{"compound": "Ca2H4Pd", "space_group": "I4/mmm", "system": "temperature: 600, bands: hse06, doping: 20", "method": "Boltzmann transport with scattering in proportion to the density of states (r2SCAN's bands fitted to HSE06's, with spin-orbit coupling)", "Seebeck coefficient at 600 K and an electron concentration of 10²⁰ cm⁻³ with a scattering rate proportional to the density of states [μV/K]": -214, "thermopower at p = 10²⁰ cm⁻³ and T = 600 K with a scattering rate proportional to the density of states [μV/K]": 199}